Crystal; Symmetry; Functional; Remark; Result
Co5Ni4Rh; P3m1, trigonal; SevenNet-0 (machine-learned potential); -; unit cell volume (Z = 1) 114.6 Å³
AsLaOZr; P4/nmm, tetragonal; r2SCAN; -; unit cell volume (8 atoms) 169.8 Å³
B11 ZrAg; P4/nmm; EAM (force field); doubtful: it relaxed to a cell whose proportions differ from the given one's by over 8%; "unit-cell volume (4 atoms) 81.42 Å³; volume per atom 20.35 Å³"
K2CuGa3Se6; C2/c; PBE0; -; "conventional cell volume (96 atoms) 2563 Å³; volume per atom 26.70 Å³"